crystal, symmetry, functional, remark, mixing energy relative to OsHBr₆ and OsHCl₆ in the C2/m structure [meV per atom]
OsHBr2Cl4, C2/m, mBEEF, doubtful: it includes the strain energy of another functional's geometry, 2.945